Computed values

Within MACE-MPA-0 (machine-learned potential), Cu2Au3 [P-3m1] is found to have a formation energy of 0.04 eV per atom.

Within r2SCAN meta-GGA, Pt2Pd2Fe [I4/mmm] is found to have a formation energy of -0.21 eV per atom.

Within revTPSS, Ag2MgGeS4 [Pmn21] (remark: doubtful: it includes the strain energy of another functional's geometry) is found to have a formation energy of -0.49 eV per atom.

Within r2SCAN meta-GGA, InRhNiTi [I-4m2] is found to have a formation energy of -0.52 eV per atom.

AuCu5In2 [I4/mmm] was studied in HSE06 hybrid DFT (remark: doubtful: it includes the strain energy of another functional's geometry), where its formation energy equals -0.06 eV per atom.

Cu2AgF6 [P21/c] was studied in r2SCAN+U, where its formation energy equals -1.68 eV per atom.

Zn6CuRhBa2 [Fm-3m] was studied in r2SCAN meta-GGA, where its formation energy equals -0.25 eV per atom.

Within DFT (PBEsol), Ni4Sc5Mg [P4/mmm] is found to have a formation energy of -0.41 eV per atom.